Simulation summary

| Compound | Space group | Theory | Result |
|---|---|---|---|
| BeZn₃SeTe₃ | Pmm2 | HSE06 hybrid DFT | volume of the unit cell 205.6 Å³; number of formula units Z 1 |
| Ru7Si2O12 | C2/c | HSE06 hybrid DFT | unit cell volume (84 atoms) 873.3 Å³ |
| Cs12Ag6F19 | P1 | r2SCAN meta-GGA | unit cell volume (Z = 1) 856.5 Å³ |
| Co2WGe3 | P-4m2 | r2SCAN meta-GGA | volume of the conventional unit cell (Z = 1) 87.77 Å³ |